NbZn2Ga (space group P4/mmm) by revTPSS -> unit cell volume 58.80 Å³, number of formula units Z 1
orthorhombic SnAl2BeAs4 (space group Pmn2_1) by r2SCAN+rVV10 -> unit-cell volume (Z = 2) 357.9 Å³
trigonal Hg2CdSeTe2 (space group P3m1) by Stillinger-Weber (force field) -> unit cell volume (Z = 1) 191.2 Å³, volume per atom 31.87 Å³
monoclinic Ti5TlS8 (space group C2/m) by DFT (PBEsol) -> volume of the conventional unit cell 499.5 Å³, number of atoms in the cell 28, volume per atom 17.84 Å³